Simulation summary

We ran r2SCAN on Li2RhGa [F-43m] and found that its mass per unit volume is 5.91 g/cm^3, its decomposition energy ΔE_d (compound minus competing phases) is -45 meV/atom, its cohesive energy is 3.35 eV per atom and its Fermi-level density of states is 0.31 per eV per atom.
We ran r2SCAN on amorphous Fe49Co27B24 (remark: a learned potential made the glass) and found that its dens. is 7.61 g/cm^3.
We ran r2SCAN+rVV10 on Na2OsF7 [Fd-3m, #227] and found that its mass per unit volume is 4.81 g/cm^3, its decomposition energy ΔE_d (compound minus competing phases) is 21 meV/atom and its cohesive energy is 4.17 eV per atom.
We ran r2SCAN+rVV10 on Te57Ge23Sn14Si6 glass (remark: a learned potential made the glass) and found that its dens. is 5.49 g/cm^3.